{"compound": "Ba2Ti3Se8", "space_group": "C2/m", "method": "r²SCAN", "cell volume [Å³]": 741.7, "number of formula units Z": 2}
{"compound": "WMo3S6Se2", "space_group": "Pm, No. 6", "method": "PBE+D3(BJ)", "conventional cell volume (12 atoms) [Å³]": 215.4}